r2SCAN meta-GGA run on Cs2PdBr4 (cesium tetrabromopalladate) [Cmce, orthorhombic] finished: net magnetic moment per f.u. = 0.00 μB